(11-21)-oriented ZrSn2 surface [P6222] by r2SCAN → adsorption energy E_ads of N at the r2SCAN level -1.37 eV